Computed values

[DFT-r2SCAN] Cs2Pa3O8 (#12): total spin moment = 1.00 μB per formula unit
[r2SCAN+U+rVV10] KMnFe2Br8 (#1): total spin moment = 4.00 μB per formula unit
[DFT-PBE] Nd3MgRu2 (#123) (remark: 4f moments left out): total spin moment = 0.00 μB per formula unit
[DFT-r2SCAN] SrInNb2O6 (#225): total spin moment = 0.00 μB per formula unit
[DFT-r2SCAN] Ce7Rh3 (#186): total spin moment = 7.97 μB per formula unit
[DFT-r2SCAN] WNi2Ir (#31): total spin moment = 0.00 μB per formula unit
[r2SCAN+rVV10] SnGeSeS (P21/m): total spin moment = 0.00 μB per formula unit
[optB86b-vdW] CoPtAl2 (#4) (remark: another spin order may be lower): total spin moment = 0.51 μB per formula unit